First-principles data

crystal	space group	method	result
cubic CoS2	Pa-3, cubic	r2SCAN	elastic constant (C11) 185 GPa; elastic constant (C12) 82.1 GPa; elastic constant (C44) 77.7 GPa
rhombohedral LaPt4Ga2Al	R-3m, rhombohedral	r2SCAN	bulk modulus 142 GPa